Computed values

- CuMg2GaSe4 (I-42m), N(Se), optimal growth conditions for forming the defect: r²SCAN with HSE06 band edges (remark: further charges may be stable) formation energy for E_F in the middle of the band gap 2.15 eV
- Sr4Se3S (R-3m), Br(Se), 6c site (0, 0, 0.25), most favorable growth conditions for this defect: r²SCAN+rVV10 with HSE06 band edges formation energy for E_F in the middle of the band gap -1.40 eV
- ZnInGaO4 (R3m), As on Ga's site, in the growth that favours it most: r²SCAN with HSE06 band edges formation energy for E_F in the middle of the band gap -0.08 eV
- Sr2CuO2Br (R-3m), V(Cu), optimal growth conditions for forming the defect: r²SCAN with HSE06 band edges formation energy for E_F in the middle of the band gap 1.51 eV